First-principles data

Calculations on CdSe4Zn3 (P-43m) with GGA-PBEsol yield a unit cell volume of 190.6 Å³ and a number of atoms in the cell of 8.
With LDA, we obtain for Ni3Si (Pm-3m) a volume of the unit cell of 40.36 Å³, a number of formula units Z of 1 and a volume per atom of 10.09 Å³.
With MACE-MPA-0 (machine-learned potential), we obtain for NiSiAs (F-43m) a volume of the conventional unit cell of 184.9 Å³ and a number of atoms in the cell of 12.
Calculations on Fe2O6SrZr (P4/mmm) with MACE-MPA-0 (machine-learned potential) yield a unit cell volume (10 atoms) of 116.1 Å³.